At the r2SCAN level, CaTi2TeO8 (C2/m) shows an elastic constant C44 of 114 GPa, an elastic constant C55 of 56.6 GPa, an elastic constant C66 of 51.4 GPa, an elastic constant C15 of 40.0 GPa, an elastic constant C25 of -33.3 GPa and an elastic constant C35 of 3.6 GPa.
At the r2SCAN level, Sc3S2 (R-3c) shows an elastic constant C11 of 136 GPa, an elastic constant C12 of 74.3 GPa, an elastic constant C13 of 62.5 GPa, an elastic constant C33 of 153 GPa, an elastic constant C44 of 33.2 GPa and an elastic constant C14 of -18.4 GPa.
At the r2SCAN level, LaRhZnSi₂ (I-4m2, No. 119) shows an elastic constant C11 of 194 GPa, an elastic constant C12 of 76.8 GPa, an elastic constant C13 of 92.9 GPa, an elastic constant C33 of 184 GPa, an elastic constant C44 of 78.3 GPa and an elastic constant C66 of 57.9 GPa.
According to r2SCAN, Ca6PdAu5 (Cmmm) has an elastic constant C11 of 89.2 GPa, an elastic constant C12 of 37.4 GPa, an elastic constant C13 of 44.3 GPa, an elastic constant C22 of 87.6 GPa, an elastic constant C23 of 44.1 GPa and an elastic constant C33 of 80.6 GPa.
At the r2SCAN level, CrPt₅ (Cmmm, No. 65) shows an elastic constant C44 of 78.8 GPa, an elastic constant C55 of 101 GPa and an elastic constant C66 of 100 GPa.
According to r2SCAN, HgAl2S4 (I-4) has an elastic constant C11 of 62.5 GPa, an elastic constant C12 of 29.8 GPa, an elastic constant C13 of 36.8 GPa, an elastic constant C33 of 63.2 GPa, an elastic constant C44 of 33.1 GPa and an elastic constant C66 of 31.3 GPa.
According to r2SCAN, Nb₆ZnSn (Cmmm, No. 65) has an elastic constant C44 of 22.6 GPa, an elastic constant C55 of 113 GPa and an elastic constant C66 of 114 GPa.
According to r2SCAN+rVV10, C₆H₅BrN₂O (P2₁/c, No. 14) has an elastic constant C46 of -0.6 GPa.